DFT results

Within GFN1-xTB (tight binding), CaO5Ti2 [Pmmn, No. 59] (remark: doubtful: it relaxed to a cell whose proportions differ from the given one's by over 8%) is found to have a volume of the conventional unit cell (Z = 2) of 157.9 Å³. Within DFT-HSE06, La2O5Tc [P21/c, No. 14] is found to have a volume of the conventional unit cell of 422.4 Å³ and a number of formula units Z of 4.